First-principles data

compound	symmetry	functional	DOS(E_F) [per eV per atom]
Ni12P7Sc2	P-6	DFT-r2SCAN	0.52